Computed values

Formula & Symmetry & System & Theory & Remark & Result \\
\hline
cubic SnMg6O8 & Fm-3m & positive charge carriers (holes) & HSE06 + SOC & - & thermopower S with 1e+18 carriers/cm³ at 900 K 835 μV/K; thermopower S with 1e+19 carriers/cm³ at 900 K 636 μV/K; thermopower S with 1e+20 carriers/cm³ at 900 K 438 μV/K; thermopower S with 1e+21 carriers/cm³ at 900 K 240 μV/K \\
tetragonal InRu5Ti4 & P4/mmm & 99Ru Mössbauer spectroscopy & r²SCAN & - & average isomer shift relative to Ru metal -0.11 mm/s \\
trigonal Fr3HCl2 & P-3m1 & - & GGA-PBEsol & without LO-TO splitting & top zone-centre optical mode 550 cm⁻¹ \\
MgTiIrGa & F-43m & - & LDA & - & CBM effective mass 0.84 m0 \\